{"compound": "MnNiF4", "space_group": "P4/nbm", "method": "vdW-DF2", "volume [Å³ per atom]": 12}
{"compound": "RuPtBe2", "space_group": "Fm-3m", "system": "wavelength: 633, thickness: 10", "method": "PBEsol, for the best-conducting or the mean polarisation", "lowest plasmon resonance energy (max-conductivity or avg. polarization) [eV]": 10.92}
{"compound": "InGaAlP3", "space_group": "Cm", "system": "neutral antisite Al on the P sublattice (next to 2 Al, 1 Ga and 1 In), 36-atom simulation cell", "method": "PBE", "remark": "doubtful: the moment doesn't fit the electron count, so bands are partly filled on this k-mesh", "net spin magnetization integrated over the cell [Bohr magnetons]": 1.793, "largest local spin magnetic moment μ_spin [Bohr magnetons]": 0.137}
{"compound": "wurtzite InAs", "space_group": "P63mc", "system": "Si substituting for In, 5.56% Si", "method": "PBE", "calculated HOMO-LUMO gap [eV]": 0.000}